{"compound": "B8BiHf4Ta2Tl", "space_group": "C2/c", "method": "DFT (r2SCAN)", "magnetic moment per formula unit [μB]": 0.00}
{"compound": "MgV2O6", "space_group": "C2", "method": "DFT (r2SCAN)", "total magnetic moment [μB per formula unit]": 0.00}
{"compound": "Co4NbTa", "space_group": "P-3m1", "method": "DFT (r2SCAN)", "remark": "another spin order may be lower", "magnetic moment per formula unit [μB]": 7.15}
{"compound": "Cl12Sc2Sn3", "space_group": "Pm", "method": "r²SCAN+rVV10", "total magnetic moment [μB per formula unit]": 0.00}
{"compound": "pyrite-type O2Sn", "space_group": "Pa-3", "method": "r²SCAN+rVV10", "total spin moment [μB/formula unit]": 0.00}
{"compound": "Bi3In5O12", "space_group": "Ia-3d", "method": "DFT (r2SCAN)", "magnetic moment per formula unit [μB]": 0.00}
{"compound": "B4Fe3Ni", "space_group": "Pmn21", "method": "revPBE", "remark": "another spin order may be lower", "total magnetic moment per formula unit [Bohr magnetons]": 2.40}
{"compound": "Ir3RhCo4Al8", "space_group": "P4/mmm", "method": "DFT-PBEsol", "remark": "another spin order may be lower", "net moment per formula unit [μB]": 0.62}
{"compound": "Cu3BS4", "space_group": "P-43m", "method": "DFT (r2SCAN)", "net magnetic moment [μB per formula unit]": 0.00}
{"compound": "AsGe", "space_group": "P-3m1", "method": "r²SCAN+D4", "net moment [μB/formula unit]": 0.00}
{"compound": "Cr3CuTa2", "space_group": "P63/mmc", "method": "DFT (r2SCAN)", "total magnetic moment [μB per formula unit]": 0.2}
{"compound": "CdZn3Se4", "space_group": "Pmn21", "method": "r²SCAN+rVV10", "total magnetic moment per formula unit [Bohr magnetons]": 0.00}
{"compound": "AlSI", "space_group": "P21/c", "method": "DFT (r2SCAN)", "total spin moment [μB per formula unit]": 0.00}
{"compound": "Al2CuO4", "space_group": "Fd-3m", "method": "DFT (LDA)", "net moment [μB/formula unit]": 1.00}
{"compound": "Na3RuO4", "space_group": "P2/c", "method": "DFT (r2SCAN)", "magnetic moment [μB per formula unit]": 0.00}
{"compound": "As2Ga2OSr", "space_group": "Pmn21", "method": "r²SCANh", "total magnetic moment per formula unit [μB]": 0.00}